{"formula": "La2Pd2GeBi", "sg": "P-6m2", "xc": "r²SCAN", "volume-normalized absorption cross section of a small nanosphere in water (400–700 nm) [μm²/μm³]": 18, "volume-normalized absorption cross section of a small nanosphere in water (700–1350 nm) [μm²/μm³]": 5.8}
{"formula": "Ge₂Se₂SnTe", "sg": "Cmc2₁", "xc": "r2SCAN+rVV10", "hull distance [meV atom⁻¹]": 86, "cohesive energy [eV/atom]": 3.43, "D_calc [g/cm³]": 5.52, "energy of formation including the spin-orbit interaction [eV/atom]": -0.171}
{"formula": "tetragonal molybdenum disilicide (101) deposited on tetragonal copper indium sulfide (101)", "xc": "r2SCAN+rVV10", "minimum distance across the interface d_min [Å]": 2.17, "interface dipole [eV]": 0.36}
{"formula": "Rb₄SeTe", "sg": "R3̄m", "xc": "PBEsol", "E_f [eV/atom]": -1.02}
{"formula": "FeSi-type PdGa(100) deposited on tetragonal dimolybdenum nitride (001)", "xc": "r2SCAN+rVV10", "interfacial work of separation [J/m2]": 2.46, "minimum distance across the interface d_min [Å]": 2.40, "work function difference (film minus the substrate) [eV]": 0.70}
{"formula": "tetragonal copper dialuminide (110)/t-ZrO₂(001) interface", "xc": "r2SCAN+rVV10 with HSE06 band edges", "remark": "this method failed a lab check: a barrier's change between two metals on one substrate", "Schottky barrier height for electrons [eV]": 0.67, "Schottky barrier height for holes [eV]": 5.02}
{"formula": "lanthanum yttrium antimonide La₃Y₂Sb₃", "sg": "P6₃/mcm", "xc": "r2SCAN+rVV10", "number of interstitial electrons per formula unit": 0.28}
{"formula": "intermetallic Pd₉Au₂Zn", "sg": "P4/mmm", "xc": "r²SCAN", "mean net atomic charge of Pd from Bader analysis [e]": -0.03, "mean net atomic charge of Au from Bader analysis [e]": -0.16, "mean net atomic charge of Zn from Bader analysis [e]": 0.59}
{"formula": "anti-CdI2-type CTa₂", "xc": "r²SCAN", "% change in a per 1% change in cell volume": 0.34, "linear strain along c (%) per 1% increase in volume": 0.33}
{"formula": "ε-ZnO₂H₂(010) deposited on trigonal hafnium disulfide (0001)", "xc": "r2SCAN+rVV10", "interfacial work of separation [J/m2]": 0.31, "minimum distance across the interface d_min [Å]": 2.63, "interface dipole [eV]": 0.73}
{"formula": "SrZn2GaSi", "sg": "Imm2", "xc": "r²SCAN", "Sr 4d contribution to N(E_F) in states per eV per Sr atom": 0.26, "Zn 3d contribution to N(E_F) in states per eV per Zn atom": 0.008, "Ga 4s contribution to N(E_F) in states per eV per Ga atom": 0.038, "Ga 4p contribution to N(E_F) in states per eV per Ga atom": 0.22, "Si 3p contribution to N(E_F) in states per eV per Si atom": 0.19}
{"formula": "LaO₆PdSb", "sg": "P312", "case": "electron self-trapping", "xc": "r²SCAN", "polaron self-trapping energy [eV]": 0.79, "E_c − E_t [eV]": 1.81, "lattice deformation energy [eV]": 1.02, "hopping activation energy E_a [eV]": 0.36}
{"formula": "barium ruthenium oxide Ba₅Ru₂O₁₀", "sg": "P6₃/mmc", "xc": "r²SCAN", "spacing between the uppermost valence band and the next one of like spin [eV]": 0.00}
{"formula": "GeSi₃Ti₂W₂", "sg": "Pm", "xc": "r²SCAN", "bulk resistivity at room temperature [μΩ-cm]": 25.9}
{"formula": "FNSi₂Zn₆", "sg": "Fm3̄m", "xc": "r²SCAN", "E_f [eV/atom]": 0.23}
{"formula": "Hg₂Se₃TeZn₂", "sg": "R3m", "xc": "PET-OMAD-S (machine-learned potential)", "softest optical mode frequency at q = 0 (negative if unstable) [cm-1]": 18.96}
{"formula": "AlB2-type B₂Cr", "sg": "P6/mmm", "case": "+2.25% biaxial strain in the (11-20) plane", "xc": "PBEsol", "softest optical mode frequency at q = 0 (negative if unstable) [cm-1]": 385.4}
{"formula": "AuO₃Se", "sg": "P1̄", "xc": "r2SCAN+rVV10", "monolayer EA [eV]": 4.56, "overall nucleus-to-nucleus thickness of the 2D sheet [Å]": 4.46, "interlayer spacing in the crystal [Å]": 6.32, "minimum interatomic separation between neighbouring layers [Å]": 3.02}
{"formula": "rubidium gallium phosphide Rb₃GaP₂", "sg": "Ibam", "xc": "r2SCAN+rVV10", "hull distance [meV atom⁻¹]": 45, "cohesive energy [eV/atom]": 2.61, "D_calc [g/cm³]": 3.42}
{"formula": "AsRh₄Sb₃", "sg": "Pm", "xc": "r²SCAN", "As-site V_zz [×10²¹ V/m²]": 10.9, "(V_xx − V_yy)/V_zz at the As site": 0.52, "absolute value of eQV_zz/h at the arsenic nucleus [MHz]": 82.3, "maximum arsenic nuclear quadrupole resonance (NQR) frequency [MHz]": 43.0}
{"formula": "YBiO2Se", "sg": "P21/m", "xc": "r²SCAN", "elastic stiffness constant C46 [GPa]": -19.1}
{"formula": "bismuth selenide BiSe₂", "sg": "C2/m", "xc": "optB86b-vdW", "exfoliation energy (E_exf) [meV/Å^2]": 28.9}
{"formula": "BiPtTeO6", "sg": "P-31c", "case": "(10-13) surface, ending in O over Bi, PtO2 and O and, on the other side, ending in O over PtO2 and O", "xc": "r²SCAN", "surface energy averaged over both terminations [J/m2]": 0.39, "isotropic part of the mean tensile surface stress [N/m]": 1.2}
{"formula": "manganese niobium selenide Mn₂NbSe₆", "sg": "C2/m", "xc": "r2SCAN+rVV10", "bulk modulus B [GPa]": 35}